Simulation summary

Formula & Space group & measured & Theory & ΔHf [eV atom⁻¹] \\
\hline
lutetium nickel iridium boride (Lu3Ni2Ir4B3) & C222 & - & DFT-r2SCAN & -0.72 \\
cesium bismuth gallium bromide (Cs2BiGaBr6) & Fm-3m & - & r2SCAN+rVV10 & -1.31 \\
NaFe3O2N2 & P21 & - & DFT-r2SCAN & -0.87 \\
NiFeO(AsO4) & C2/m & - & r2SCAN+U & -1.49 \\
NaRe3O9 & P-3m1 & - & DFT-r2SCAN & -1.82 \\
NaLaTa2O7 & I-4m2 & - & DFT-HSE06 & -3.03 \\
KOH·2H2O & P4mm & KOH(H2O)2 (phase not stated): formation enthalpy = -251.2 kcal/mol (298.15 K) & r2SCAN+rVV10 & -1.26 \\
Ho-Pd-Au compound HoPd4Au3 & I4/mmm & - & vdW-DF3-opt2 & -0.52 \\